Crystal & Space group & Method & Logarithmic volume derivative of the magnetic moment & B [GPa] \\
\hline
hexagonal CaLaCo₄Si₂ & P6̄m2 & r2SCAN & 0.72 & 85.8 \\